| Crystal | Space group | Case | Theory | Remark | Result | expt. |
|---|---|---|---|---|---|---|
| SBN50 (BaSrNb4O12) | P2/m | +1.2% biaxial strain in the (100) plane | PBEsol | - | volume 13.6 Å³/atom | - |
| SrCr3O4 | Pm-3n | - | r2SCAN+U | - | density 5.28 g/cm³; energy above competing phases 150 meV/atom | - |
| FeNiPd | I4mm | - | r2SCAN | - | permittivity at 633 nm (ε1) -10; permittivity at 633 nm (ε2) 24 | - |
| BaCoWO6 | C2 | - | r2SCAN+U shifted to the HSE06 gap | - | refractive index at long wavelengths 2.20; electronic permittivity 4.85; refractive index at 589 nm 2.34; birefringence at long wavelengths 0.193; birefringence at 589 nm 0.262; Abbe number 11 | - |
| GaAlO3 | Pna21 | - | r2SCAN | - | volume 9.5 Å³/atom | - |
| sphalerite-type cadmium telluride | - | - | rVV10 | - | bulk modulus 37 GPa | bulk modulus = 42.4 GPa (cubic, 298 K) |
| Ge2MoO5 | P21/c | - | r2SCAN+rVV10 | - | energy of formation -1.66 eV/atom | - |
| Rh2AgB | P-3m1 | - | r2SCAN | - | interband ε2 (0.5 eV) 51; interband ε2 (0.75 eV) 34; interband ε2 (1 eV) 25; interband ε2 (1.25 eV) 20; interband ε2 (1.5 eV) 17; interband ε2 (2 eV) 12 | - |
| LaHf3As4 | R-3m | - | r2SCAN+rVV10 | - | density 9.26 g/cm³; energy above competing phases 32 meV/atom; cohesive energy 5.87 eV/atom; states at Fermi level 0.33 per eV per atom | - |
| Ho3CuGeS7 | P63 | at 600 K | r2SCAN | - | frequency below which heat is carried (50%) 36 cm-1; frequency below which heat is carried (90%) 75 cm-1 | - |
| Cd2OSe | I-42d | small hole polaron | r2SCAN | - | trapping energy 0.02 eV; level above valence band 0.43 eV; distortion energy 0.41 eV | - |
| Ba2PtAl2 | R-3m | (11-20) surface, 4.3 Å film | PBEsol | - | mean distance to the nearest neighbour 2.745 Å; distance between the film's outermost nuclei 3.229 Å; shortest distance between two atoms 2.548 Å | - |
| Sr5Pt2Ga5 | C2/m | - | r2SCAN | - | absorption of a small sphere in water (400 to 700 nm) 35 μm²/μm³; absorption of a small sphere in water (700 to 1350 nm) 6.7 μm²/μm³ | - |
| CaIn2Te4 | Cccm | - | r2SCAN+rVV10 | without LO-TO splitting | top optical phonon 200 cm-1 | - |
| MnCoSi2 | P4/mmm | - | r2SCAN | - | wavelength (dip in reflectance) 480 nm; reflectance (dip in reflectance) 38 % | - |
| Sc3ZrO6 | P21/m | - | r2SCAN | - | wavelength (dip in reflectance) 430 nm; reflectance (dip in reflectance) 8 % | - |
| Rb2TlAg2Br7 | I4/mmm | - | r2SCAN+rVV10 | - | field gradient Vzz (Rb) -1.01 ×10²¹ V/m²; field gradient's asymmetry (Rb) 0.00; quadrupole coupling size (Rb) 3.26 MHz; highest NQR line (Rb) 1.63 MHz; field gradient Vzz (Tl) -0.73 ×10²¹ V/m²; field gradient's asymmetry (Tl) 0.00 | - |
| La3Co2Ge2 | Immm | - | r2SCAN | - | electrons per atom (filled shells, Ge 4s) 1.4; band centre from the Fermi level (filled shells, Ge 4s) -8.38 eV; electrons per atom (filled shells, Ge 4p) 3.1; band centre from the Fermi level (filled shells, Ge 4p) -2.16 eV | - |
| Na3Li3In2F12 | Ia-3d | - | r2SCAN | - | highest polar longitudinal frequency 597 cm-1 | - |
| LiB2N2H11 | P21/c | - | r2SCAN+rVV10 | - | elastic constant (C44) 5.8 GPa; elastic constant (C55) 8.0 GPa; elastic constant (C66) 5.7 GPa; elastic constant (C15) -1.6 GPa; elastic constant (C25) -1.4 GPa; elastic constant (C35) -4.0 GPa | - |
| CaTi2O4 | Cmcm | - | r2SCAN, from the optical spectrum | - | plasma energy of the free electrons 2.01 eV | - |
| Sc4Au3Ge | R-3m | - | r2SCAN | - | absorption of a small sphere in water (400 to 700 nm) 16 μm²/μm³; absorption of a small sphere in water (700 to 1350 nm) 10 μm²/μm³ | - |
| KTl3(SeO3)2 | P-3m1 | - | HSE06 | - | calculated least direct gap 4.40 eV; calculated band gap with spin-orbit coupling 4.04 eV; calculated least direct gap with spin-orbit coupling 4.18 eV | - |
| SrPtRuO6 | P312 | at 600 K | r2SCAN | - | median speed (heat carriers along the best direction) 2.0 km/s; median lifetime (heat carriers along the best direction) 4.1 ps | - |